DFT results

Formula, Space group, Theory, Remark, Result
CaLiP, P-62m, DFT-r2SCAN, -, unit cell volume 174.9 Å³; number of formula units Z 3; volume per atom 19.43 Å³
NiCoHfSi2, I-4m2, DFT-PBE, -, cell volume V (10 atoms) 135.3 Å³
La24V7O48B, Pm, DFT-HSE06, -, volume of the unit cell 1274 Å³; number of formula units Z 1; volume per atom 15.93 Å³
MnCo2Ge, Fm-3m, r2SCAN+rVV10, -, volume of the conventional unit cell (Z = 4) 182.1 Å³; volume per atom 11.38 Å³
IrLaSi, P2_13, DFT-r2SCAN, -, unit cell volume (12 atoms) 263.6 Å³
IrLiS2, P-3m1, DFT-r2SCAN, -, unit cell volume (Z = 1) 63.64 Å³
Zn4MgTe5, I-4m2, DFT-r2SCAN, -, unit cell volume (20 atoms) 591.4 Å³; volume per atom 29.57 Å³
Zr2NbC3, C2/m, DFT-r2SCAN, -, cell volume 297.4 Å³; number of atoms in the cell 24
CGe3Si, Imm2, GFN1-xTB (tight binding), -, unit cell volume (Z = 4) 380.9 Å³; volume per atom 19.05 Å³
NiS3, P4/nmm, DFT-PBE, -, conventional cell volume 497.8 Å³; number of atoms in the cell 16
rock-salt LiCl, Fm-3m, DFT-r2SCAN, doubtful, volume of the unit cell (Z = 4) 132.0 Å³
Cs2CaMgAs2, P-4m2, DFT-HSE06, -, conventional cell volume 205.0 Å³; number of formula units Z 1; volume per atom 34.16 Å³
antifluorite ReK2Cl6, Fm-3m, DFT-PBE, not the ground state, unit cell volume 1020 Å³; number of formula units Z 4
Tl2ZnSnS4, C2, DFT-r2SCAN, -, unit cell volume (Z = 2) 430.3 Å³
PbCd5SSe5, R3, PET-MAD-S 1.6 (machine-learned potential), -, unit-cell volume (hexagonal axes) 1068 Å³; number of atoms in the cell 36; volume per atom 29.66 Å³
CuYS2, Pnma, r2SCAN+rVV10, -, unit cell volume (16 atoms) 327.4 Å³
ZnCu2SiTe2S2, C2, DFT-r2SCAN, -, unit cell volume 352.3 Å³; number of atoms in the cell 16
KRbBr6, P2/m, DFT-r2SCAN, -, cell volume V (8 atoms) 297.2 Å³
La4As2PS, P2/m, r2SCAN+rVV10, -, volume of the unit cell (Z = 1) 223.3 Å³
RbCrTi3O8, Cm, r2SCAN+rVV10, -, conventional cell volume (26 atoms) 301.6 Å³; volume per atom 11.60 Å³
AgK5Te3, P-62m, DFT-PBEsol, -, unit cell volume (Z = 1) 382.3 Å³; volume per atom 42.48 Å³
Al4Ni2NbTi, Pmm2, DFT-PBE, -, volume of the unit cell 117.4 Å³; number of atoms in the cell 8; volume per atom 14.67 Å³
Cd2ZnSeTe2, I-4m2, DFT-HSE06, -, unit cell volume (12 atoms) 372.4 Å³
NaScTe2, R3m, mBEEF, -, "cell volume V (hexagonal axes, 12 atoms) 388.2 Å³"